First-principles data

NbSc$_{2}$SrO$_{6}$ in #155 | PBEsol | volume of the unit cell (hexagonal axes, 30 atoms): 375.4 Å³
Ruddlesden-Popper barium orthostannate in #139 | HSE06 | volume of the unit cell: 228.9 Å³ | number of atoms in the cell: 14
ReS4V in No. 57 | r2SCAN+rVV10 | cell volume V (Z = 4): 415.7 Å³
Ru$_{2}$Li$_{2}$KP$_{2}$ in #139 | r2SCAN+rVV10 | unit cell volume: 290.5 Å³ | number of atoms in the cell: 14
TaTeBr3 in P2/c | r2SCAN+D4 | volume of the unit cell: 614.2 Å³ | number of formula units Z: 4
Mg$_{2}$Cd$_{2}$SeTe$_{3}$ in #160 | r2SCAN | cell volume (hexagonal axes): 783.8 Å³ | number of formula units Z: 3 | volume per atom: 32.66 Å³
CdK$_{2}$Cs$_{2}$AsP in #160 | r2SCAN | unit cell volume (hexagonal axes, 21 atoms): 891.0 Å³
Ti4Hg2N in Fd-3m | PBEsol | cell volume V: 1708 Å³ | number of atoms in the cell: 112
IrAgS$_{2}$ in #166 | PBEsol | volume of the unit cell (hexagonal axes): 229.8 Å³ | number of atoms in the cell: 12
Ni$_{5}$Mn$_{5}$Li$_{3}$Ge$_{5}$ in #59 | r2SCAN | conventional cell volume (36 atoms): 482.8 Å³
Cd3SSeTe in Imm2 | SevenNet-l3i5 (machine-learned potential) | unit cell volume: 366.9 Å³ | number of atoms in the cell: 12 | volume per atom: 30.58 Å³
GaAsH$_{2}$Cl$_{2}$ in #44 | r2SCAN+D4 | conventional cell volume (12 atoms): 253.1 Å³
C3H12AlN in R3m | rVV10 | cell volume (hexagonal axes, 51 atoms): 469.1 Å³
CaSi$_{2}$CN$_{2}$ in #8 | r2SCAN | unit cell volume: 276.2 Å³ | number of atoms in the cell: 24 | volume per atom: 11.51 Å³
Ga2Al2AsSb3 in P3m1 | HSE06 | cell volume V: 221.3 Å³ | number of atoms in the cell: 8
BiCsF$_{4}$ in #63 | r2SCAN | unit cell volume: 572.2 Å³ | number of formula units Z: 4